## LiCu2VS4 [P-42m, #111]
HSE06 results
conventional cell volume (8 atoms): 176.7 Å³

## Ba2AgTeO6 [Fm-3m, #225]
r2SCAN results
volume of the unit cell: 582.8 Å³
number of atoms in the cell: 40

## Sc4Au2HgAl [C2/m, #12]
HSE06 results
unit-cell volume (Z = 2): 321.4 Å³

## ThAuSi [P63/mmc, #194]
r2SCAN results
unit-cell volume (6 atoms): 133.7 Å³

## Hf2PtSe4Te2 [Cm, #8]
vdW-DF3-opt2 results
unit cell volume: 455.7 Å³
number of atoms in the cell: 18
volume per atom: 25.32 Å³

## InTi5Se8 [C2/m, #12]
r2SCAN results
unit cell volume: 605.9 Å³
number of atoms in the cell: 28

## Cs7NaSi8 [Pa-3, #205]
r2SCAN results
conventional cell volume: 2493 Å³
number of formula units Z: 4

## zinc silicate [Cmmm, #65]
SevenNet-0 (machine-learned potential) results
volume of the conventional unit cell (Z = 2): 139.7 Å³
volume per atom: 9.980 Å³

## Li2Cd2O3 [R-3m, #166]
r2SCAN results
cell volume V (hexagonal axes, Z = 3): 229.9 Å³

## HfSeH2 [R3m, #160]
rev-vdW-DF2 results
cell volume (hexagonal axes, 12 atoms): 141.3 Å³
volume per atom: 11.77 Å³

## KAsO2NH [R-3]
r2SCAN results
cell volume V (hexagonal axes, 108 atoms): 1556 Å³

## PdAg2Sn4 [C2/m, #12]
r2SCAN results
unit-cell volume (Z = 2): 314.2 Å³

## CdZn3S3Te [Cm, #8]
Stillinger-Weber (force field) results
cell volume V: 369.9 Å³
number of atoms in the cell: 16
volume per atom: 23.12 Å³

## CaTl2SnSe4 [I-42m, #121]
PBE0-1/3 results
volume of the unit cell (Z = 2): 474.8 Å³
volume per atom: 29.68 Å³

## W3Sn [Pm-3n, #223]
optPBE-vdW results
volume of the unit cell (8 atoms): 137.1 Å³

## Ba5TeS4 [R-3m, #166]
r2SCANh results
volume of the unit cell (hexagonal axes): 1051 Å³
number of formula units Z: 3
volume per atom: 35.04 Å³